Calculated properties

When a sheet of NiO2 (two layers, parallel, O over Ni) is calculated with PET-OMAD-S+D3(BJ) (machine-learned potential), the binding energy of the two layers is 0.402 J/m².